DFT results

HfZr2Ni2Pd2As4 (Pm) by DFT-HSE06 => calculated band gap including spin-orbit coupling 0.00 eV
Ta$_{2}$Te$_{3}$ (tantalum telluride) (C2/m, No. 12) by r2SCAN+rVV10 => average interband dielectric loss factor ε″ over the 800–2500 nm band 12
Rb$_{8}$Zr$_{6}$GeBr$_{20}$ (Fm$\bar{3}$m, No. 225) by r2SCAN+rVV10 => mean atomic volume 32.6 Å3/atom
Ca4Bi2O9 (P-3c1) by r2SCAN+rVV10 => bulk modulus B$_{0}$ 114 GPa
gamma0-Li$_{2}$ZnSiO$_{4}$, temperature: 600 K by DFT-r2SCAN => lattice thermal conductivity κ$_{L}$ in the a direction 4.8 W/(m·K), b-direction phonon thermal conductivity k$_{ph}$ 4.1 W/(m·K), κ$_{lat}$ (c axis) 4.7 W/(m·K)
P4/mmm FeNi (001) on top of I4$_{1}$/a CaWO$_{4}$ (001) by r2SCAN+rVV10 => minimum distance across the interface d$_{min}$ 2.01 Å, interface dipole (ID) 0.60 eV
KYP2O7 (Cmcm) by DFT-HSE06 => calculated direct gap E$_{g}$^dir 7.11 eV, calculated band gap including spin-orbit coupling 7.11 eV
Ag-Zn-Al compound AgZnAl$_{2}$ (R$\bar{3}$m, No. 166) by DFT-r2SCAN => electric field gradient (EFG) V$_{zz}$ at aluminum nuclei -1.16 ×10²¹ V/m², (V$_{xx}$ − V$_{yy}$)/V$_{zz}$ at the Al site 0.00, magnitude of the Al quadrupole coupling constant 4.13 MHz, highest NQR transition frequency for Al 1.24 MHz